Calculated properties

Within r2SCAN, Pd8Ge2As in C2/m is found to have a total spin moment of 0.00 μB per formula unit.

FeNi2Pd6 in #69 was studied in BEEF-vdW, where its total spin moment equals 6.53 μB per formula unit.

Within PBEsol, CsO2V in #123 (remark: not the ground state) is found to have a total spin moment of 2.60 μB per formula unit.

Within BLYP, PtRu4V5 in #123 is found to have a total spin moment of 4.12 μB per formula unit.